DFT results

When WB4 (space group Immm, no. 71) is calculated with DFT-PBEsol, the conventional cell volume is 84.55 Å³ and the number of formula units Z is 2.
When Mg3N2 (space group R-3c) is calculated with r2SCAN+D3(BJ), the unit-cell volume (hexagonal axes, Z = 6) is 352.8 Å³.
We ran r2SCAN+rVV10 on K3La3UTe8 (space group R-3m, no. 166) and found that its volume of the unit cell (hexagonal axes, 45 atoms) is 1813 Å³ and its volume per atom is 40.28 Å³.
We ran OFR2 on PtSi (space group P63/mmc, no. 194) and found that its cell volume (4 atoms) is 62.91 Å³.